Simulation summary

With DFT (r2SCAN), we obtain for Si$_2$(CN$_2$)N$_2$ (Aea2) a unit cell volume (Z = 4) of 369.3 Å³. With DFT (PBEsol), we obtain for Ta$_3$Sb$_2$ (R$\bar{3}$m) a unit cell volume (hexagonal axes, Z = 6) of 622.2 Å³. With DFT (r2SCAN), we obtain for Mg$_{32}$Nb$_{15}$VO$_{72}$ (P3) a unit cell volume (120 atoms) of 1285 Å³. With DFT (PBEsol), we obtain for HfZr (Cm) a unit-cell volume of 264.6 Å³ and a number of formula units Z of 6. With DFT (r2SCAN), we obtain for LaPd (Pnma) a unit cell volume of 204.3 Å³, a number of formula units Z of 4 and a volume per atom of 25.54 Å³. With DFT (LDA), we obtain for layered perovskite dipotassium manganese tetrafluoride a cell volume of 214.2 Å³, a number of atoms in the cell of 14 and a volume per atom of 15.30 Å³. With r²SCAN+U, we obtain for NiCrF$_5$ (C2/c) a cell volume V of 342.2 Å³ and a number of formula units Z of 4. Calculations on LaInSe$_2$ (Pmc2$_1$) with hybrid DFT (HSE06) yield a conventional cell volume (Z = 2) of 212.2 Å³ and a volume per atom of 26.53 Å³.